DFT results

| Formula | Symmetry | Theory | Largest ω_LO among the polar modes [cm^-1] |
|---|---|---|---|
| Cs1 F3 Fe1 | C2/c | r2SCAN+U and HSE06 | 464 |